Crystal & Theory & Remark & Result \\
\hline
t-ZrO₂(101)/wurtzite-stannite Cu₂MgSiS₄(010) heterojunction & r²SCAN+rVV10 with HSE06 band edges & - & valence band lineup (ZrO₂ measured from Cu₂MgSiS₄) -2.93 eV; conduction band lineup (ZrO₂ measured from Cu₂MgSiS₄) -0.342 eV \\
cubic InSb(100)/chalcopyrite AgInTe₂(001) heterojunction, coincidence cell 2 & r²SCAN+rVV10 with dielectric-dependent hybrid r²SCAN band edges & not checked against measurements & valence band lineup (InSb measured from AgInTe₂) 0.22 eV; conduction band lineup (InSb measured from AgInTe₂) -0.64 eV \\
P63/mmc InSe(0001) on R-3m Sr3P2O8(0001) & r²SCAN+rVV10 with HSE06 band edges & - & valence band lineup (InSe measured from Sr₃P₂O₈) 0.0629 eV; conduction band lineup (InSe measured from Sr₃P₂O₈) -6.35 eV \\
cubic GaSb(110)/tetragonal CuGaS₂(110) heterojunction & r²SCAN+rVV10 with HSE06 band edges & - & valence band lineup (GaSb measured from CuGaS₂) 0.999 eV; conduction band lineup (GaSb measured from CuGaS₂) -0.571 eV \\
cubic NaCl(110)/tetragonal CuInS₂(110) heterojunction & r²SCAN+rVV10 with HSE06 band edges & - & valence band lineup (NaCl measured from CuInS₂) -3.08 eV; conduction band lineup (NaCl measured from CuInS₂) 2.42 eV \\
cubic KCl(100)/rhombohedral KLaO₂(0001) heterojunction & r²SCAN+rVV10 with HSE06 band edges & - & valence band lineup (KCl measured from KLaO₂) -3.12 eV; conduction band lineup (KCl measured from KLaO₂) -1.65 eV \\
hexagonal Sc₂O₂S(0001)/hexagonal MoTe₂(0001) heterojunction & r²SCAN+rVV10 with HSE06 band edges & - & valence band lineup (Sc₂O₂S measured from MoTe₂) -0.52 eV; conduction band lineup (Sc₂O₂S measured from MoTe₂) 1.51 eV \\
orthorhombic MgSiN₂(010)/cubic BN(110) heterojunction & r²SCAN+rVV10 with HSE06 band edges & - & valence band lineup (MgSiN₂ measured from BN) -0.472 eV; conduction band lineup (MgSiN₂ measured from BN) -0.676 eV \\
Fm-3m AgCl(110) on Cmcm CaSO4(001) & r²SCAN+rVV10 with HSE06 band edges & - & valence band lineup (AgCl measured from CaSO₄) 1.89 eV; conduction band lineup (AgCl measured from CaSO₄) -3.97 eV \\
rhombohedral LaAlO₃(10-11)/tetragonal GeO₂(101) heterojunction & r²SCAN+rVV10 with HSE06 band edges & - & valence band lineup (LaAlO₃ measured from GeO₂) -1.67 eV; conduction band lineup (LaAlO₃ measured from GeO₂) -0.18 eV \\
rhombohedral KPrS₂(10-14)/orthorhombic LaYO₃(001) heterojunction & r²SCAN+rVV10 with HSE06 band edges & 4f levels left out & valence band lineup (KPrS₂ measured from LaYO₃) 0.60 eV; conduction band lineup (KPrS₂ measured from LaYO₃) -2.68 eV \\
cubic AlSb(110)/cubic LiI(100) heterojunction & r²SCAN+rVV10 with HSE06 band edges & - & valence band lineup (AlSb measured from LiI) 2.62 eV; conduction band lineup (AlSb measured from LiI) -0.791 eV \\
orthorhombic perovskite YScO₃(110)/monoclinic ScAl₃N₄(010) [wurtzite (11-20)] heterojunction & r²SCAN+rVV10 with HSE06 band edges & - & valence band lineup (YScO₃ measured from ScAl₃N₄) -0.85 eV; conduction band lineup (YScO₃ measured from ScAl₃N₄) 0.41 eV \\
hexagonal ZnO(0001)A/monoclinic Ag₂SiS₃(10-1) heterojunction & r²SCAN+rVV10 with HSE06 band edges & - & valence band lineup (ZnO measured from Ag₂SiS₃) -1.13 eV; conduction band lineup (ZnO measured from Ag₂SiS₃) -1.12 eV \\
orthorhombic perovskite GdGaO₃(110)/rhombohedral MoS₂(0001) heterojunction & r²SCAN+rVV10 with HSE06 band edges & 4f levels left out & valence band lineup (GdGaO₃ measured from MoS₂) -2.18 eV; conduction band lineup (GdGaO₃ measured from MoS₂) 2.24 eV \\
orthorhombic BaCO₃(001)/tetragonal CuAlSe₂(101) heterojunction & r²SCAN+rVV10 with HSE06 band edges & - & valence band lineup (BaCO₃ measured from CuAlSe₂) -1.58 eV; conduction band lineup (BaCO₃ measured from CuAlSe₂) 2.38 eV \\